crystal, symmetry, case, functional, remark, result
tetragonal ScMgNi, #107, -, DFT-r2SCAN, -, "CIELAB lightness L* 72; CIELAB a* 6; CIE b* -7; CIE 1976 a,b chroma 9"
cubic WNi7, #225, +2.4% [111] uniaxial strain, LDA (VWN), doubtful, net spin moment 0.00 μB per atom
tetragonal Ag2CdSiSe4, #121, v_{Se}, r2SCAN+rVV10 with HSE06 band edges, -, number of unpaired electrons (q = +2) 0.00; number of unpaired electrons (q = 0) 0.00; number of unpaired electrons (q = -1) 1
monoclinic CaYP7O20, #15, -, DFT-HSE06, -, calculated E_gap 7.41 eV
orthorhombic La3HfN4, #65, -, DFT-r2SCAN, -, "CIELAB lightness L* 53; CIELAB a* -4; CIE b* -4; CIE 1976 a,b chroma 6"
monoclinic Pb2ZrMoO6, #5, -, r2SCAN+U, -, atomic volume 14.0 A^3/atom
hexagonal SrZrSi3O9, #188, -, r2SCAN shifted to the HSE06 gap, -, refractive index n (λ → ∞) 1.66; clamped-ion dielectric permittivity ε(∞) 2.74; n(589 nm) 1.67; Δn(λ → ∞) 0.004; birefringence (λ = 589 nm) 0.005; Abbe number (νd) 60
Ba2HfZrN4, P4mm, -, DFT-r2SCAN, -, "root mean square atomic displacement (Ba, ∥ c, 298 K) 0.092 angstrom; square root of the mean-square displacement (MSD) of Ba along an axis normal to c at 298 K 0.095 angstrom; root mean square atomic displacement (Hf, ∥ c, 298 K) 0.064 angstrom; square root of the mean-square displacement (MSD) of Hf along an axis normal to c at 298 K 0.060 angstrom; root mean square atomic displacement (Zr, ∥ c, 298 K) 0.065 angstrom; square root of the mean-square displacement (MSD) of Zr along an axis normal to c at 298 K 0.061 angstrom"